formula & space group & case & theory & remark & result \\
\hline
Rb3PmF6 & P21/c & - & r²SCAN & - & electron effective mass 0.54 m_e \\
In2CrSe4 & Imma & - & r2SCAN+rVV10 & - & nearest neighbours (Cr–Se) 2.59 Å; nearest neighbours (In–Se) 2.65 Å \\
Sr2CuSi2O7 & P-421m & - & r²SCAN & - & mean on site force constant (Sr) 99 N/m; mean on site force constant (Cu) 173 N/m; mean on site force constant (Si) 747 N/m; mean on site force constant (O) 287 N/m \\
Ba$_2$HfS$_2$Se$_2$ & I4/mmm & (001) in-plane biaxial strain of +2.4%, no out-of-plane cell relaxation & SG4 & without LO-TO splitting & highest zone-center phonon 309 cm-1 \\